Calculations on Hf5Ru4Pd (P4/mmm, #123) with r²SCAN yield an absorption of a small sphere in water (400 to 700 nm) of 13 μm²/μm³ and an absorption of a small sphere in water (700 to 1350 nm) of 5.6 μm²/μm³.
Calculations on CaLa2Au3 (P4/mmm, #123) with r²SCAN yield an absorption of a small sphere in water (400 to 700 nm) of 37 μm²/μm³ and an absorption of a small sphere in water (700 to 1350 nm) of 6.1 μm²/μm³.
With r²SCAN, we obtain for BaSrCuSi3 (Fmmm, #69) an absorption of a small sphere in water (400 to 700 nm) of 11 μm²/μm³ and an absorption of a small sphere in water (700 to 1350 nm) of 5.9 μm²/μm³.
Calculations on La2MgAl3 (R-3m, #166) with r²SCAN yield an absorption of a small sphere in water (400 to 700 nm) of 14 μm²/μm³ and an absorption of a small sphere in water (700 to 1350 nm) of 4.0 μm²/μm³.
Calculations on CuAu-type NaBi with r²SCAN+rVV10 yield an absorption of a small sphere in water (400 to 700 nm) of 10 μm²/μm³ and an absorption of a small sphere in water (700 to 1350 nm) of 5.4 μm²/μm³.
With r²SCAN, we obtain for Mg8Rh2Zn (C2/m, #12) an absorption of a small sphere in water (400 to 700 nm) of 15 μm²/μm³ and an absorption of a small sphere in water (700 to 1350 nm) of 4.3 μm²/μm³.
Calculations on Pd5AlP (P4/mmm) with r²SCAN yield an absorption of a small sphere in water (400 to 700 nm) of 15 μm²/μm³ and an absorption of a small sphere in water (700 to 1350 nm) of 3.1 μm²/μm³.
With r²SCAN, we obtain for TiMo5Ga2 (P-4m2, #115) an absorption of a small sphere in water (400 to 700 nm) of 8.8 μm²/μm³ and an absorption of a small sphere in water (700 to 1350 nm) of 3.6 μm²/μm³.